First-principles data

formula & symmetry & functional & result \\
\hline
Cd3O2Se & P-3m1, no. 164 & WC & cell volume V 95.30 Å³; number of formula units Z 1 \\
HfMnIr2 & Fm-3m, no. 225 & DFT-r2SCAN & unit cell volume (Z = 4) 253.3 Å³; volume per atom 15.83 Å³ \\
BaZrO3 & I4/mcm, no. 140 & DFT-r2SCAN & cell volume V 297.6 Å³; number of formula units Z 4; volume per atom 14.88 Å³ \\
EuRh6Ge4 & P-6m2, no. 187 & PBE+U & unit cell volume (Z = 1) 176.7 Å³ \\
LiCuClBr & P3m1 & DFT-PBEsol & unit cell volume 83.30 Å³; number of atoms in the cell 4 \\
Cs4SnTeS3 & R3m, no. 160 & MACE-MPA-0 (machine-learned potential) & unit cell volume (hexagonal axes, 27 atoms) 1261 Å³ \\
ordered CoGa0.5Al0.5 & P4/mmm, no. 123 & DFT-PBEsol & unit-cell volume 45.37 Å³; number of atoms in the cell 4; volume per atom 11.34 Å³ \\
FeRh5In4 & P4/mmm, no. 123 & DFT-r2SCAN & volume of the unit cell (10 atoms) 158.4 Å³ \\
BN & P-6m2 & DFT (LDA) & unit cell volume (4 atoms) 34.62 Å³ \\
Ba2ZrPbO6 & Fm-3m, no. 225 & DFT-PBEsol & conventional cell volume 604.8 Å³; number of formula units Z 4; volume per atom 15.12 Å³ \\
LuLi2GaS4 & I-4, no. 82 & PET-OMat-S (machine-learned potential) & cell volume V (16 atoms) 362.3 Å³; volume per atom 22.65 Å³ \\
HfSSe & P-3m1 & PBE+D3(BJ) & unit cell volume (Z = 2) 137.0 Å³ \\
Ti4Ni7AgAl4 & P-43m, no. 215 & DFT-PBEsol & cell volume V 205.5 Å³; number of atoms in the cell 16; volume per atom 12.84 Å³ \\
Zr4Ru7Ge6 & Im-3m & DFT-r2SCAN & volume of the conventional unit cell 538.9 Å³; number of formula units Z 2 \\
NaCl-type HgS & - & DFT-r2SCAN & cell volume V (8 atoms) 169.2 Å³ \\
LaPdIn & P-6m2 & AM05 & volume of the unit cell 71.95 Å³; number of formula units Z 1; volume per atom 23.98 Å³ \\
HfO2 & P3121, no. 152 & DFT-PBEsol & volume of the conventional unit cell 218.8 Å³; number of formula units Z 3 \\
GaSbSTe2 & Imm2 & PET-OMat-S (machine-learned potential) & unit-cell volume 538.8 Å³; number of atoms in the cell 20 \\
Na2NiZnO4 & P2/m, no. 10 & SOGGA & unit-cell volume 80.63 Å³; number of formula units Z 1; volume per atom 10.08 Å³ \\
Sn3As4 & I-43d & PET-OMat-S (machine-learned potential) & cell volume V (28 atoms) 786.1 Å³ \\
MgHg4STe4 & Imm2, no. 44 & HISS & volume of the unit cell (20 atoms) 641.4 Å³ \\
ScHfAg2Sn2 & P3m1, no. 156 & DFT-r2SCAN & volume of the unit cell (6 atoms) 125.3 Å³ \\
MgPtSn2 & R3m & DFT-r2SCAN & cell volume (hexagonal axes, Z = 6) 583.4 Å³; volume per atom 24.31 Å³ \\
CsBe2GaF8 & R-3m, no. 166 & DFT-r2SCAN & unit-cell volume (hexagonal axes) 563.4 Å³; number of atoms in the cell 36 \\
Pt3CuAl4 & Pmmm, no. 47 & MS2 & volume of the conventional unit cell (8 atoms) 112.0 Å³ \\
MoPd2Au2 & P-3m1, no. 164 & EAM (force field) & volume of the conventional unit cell (5 atoms) 81.21 Å³; volume per atom 16.24 Å³ \\
MnNBr & Pmmn, no. 59 & r2SCAN+rVV10 & volume of the unit cell 99.72 Å³; number of formula units Z 2 \\
Pb2GeO4 & P1, no. 1 & DFT (LDA) & volume of the conventional unit cell (14 atoms) 215.5 Å³ \\
CdI2-type YbI2 & P-3m1 & r2SCAN+rVV10 & unit cell volume 117.4 Å³; number of atoms in the cell 3; volume per atom 39.15 Å³ \\
MgZrAu & P4/nmm & DFT-PBEsol & unit cell volume (6 atoms) 118.6 Å³; volume per atom 19.76 Å³ \\
Cd2Zn5Te7 & R3m, no. 160 & MACE-MPA-0 (machine-learned potential) & unit cell volume (hexagonal axes, 42 atoms) 1334 Å³ \\
TiSiC2 & R3m, no. 160 & PET-MAD-S 1.6+D3(BJ) (machine-learned potential) & unit cell volume (hexagonal axes, Z = 3) 138.4 Å³ \\